First-principles data

Crystal	Functional	Differential Raman cross section per unit volume of the strongest line [×10⁻⁹ per cm per sr]	Raman efficiency summed over all modes [×10⁻⁹ per cm per sr]
Mn3SnN antiperovskite	r2SCAN meta-GGA	0	0